Calculated properties

BLYP run on Al4CoPt2Ag in Cmmm finished: density of states within about 0.2 eV of the Fermi level = 0.358 states/eV per atom